DFT results

Formula, Method, Unit cell volume (Z = 4) [Å³]
D8m pentamolybdenum trisilicide, r2SCANh, 450.9